At the r2SCAN with HSE06's shift level, amorphous Te55Ge37Se8 (remark: a learned potential made the glass; this method failed a lab check: Tauc gap, between like materials) shows a theoretical Tauc gap energy E_T of 0.374 eV. At the r2SCAN meta-GGA level, AgAu3Zn5 (P63/mcm) shows a V/N of 16 Å3/atom. At the HSE06 hybrid DFT level, Sb substituting for Os in Cs2K2OsO4 (C2/m) (1 in 4) (remark: doubtful: it includes the strain energy of another functional's geometry) shows an energy of substitution of 1.0 eV. At the r2SCAN+rVV10 level, BaPtCuBi2 (P21/m) shows a G of 23.7 GPa, an elastic modulus (E) of 63.8 GPa, a transverse contraction ratio of 0.35, a density of 10.6 g/cm³ and a hydrostatic bulk modulus of 69.4 GPa. At the r2SCAN meta-GGA level, MgAuP (P63/mmc) shows an a-axis lattice constant of 4.167 angstrom, a c-axis length of 7.252 angstrom, a density of 7.681 g/cm³ and a mean distance to the closest neighbouring atom of 2.608 angstrom. According to r2SCAN meta-GGA, the (10-11) surface of Cr2GeC MAX phase (P63/mmc) (ending in Ge over Cr and C) has a work function of 4.4 eV. According to r2SCAN meta-GGA, cubic Laves phase MgCu2 has a Mg-site V_zz of 0.00 ×10²¹ V/m², a Cu-site V_zz of -6.16 ×10²¹ V/m², an asymmetry parameter η of the Cu EFG tensor of 0.00, an abs(C_Q) for Cu of 32.8 MHz and a highest NQR transition frequency for Cu of 16.4 MHz. At the r2SCAN meta-GGA level, LaRuGe (P4/nmm) shows a ρ (I ∥ a) at room temperature of 79 μΩ-cm and an electrical resistivity along the c axis at room temperature of 54 μΩ-cm.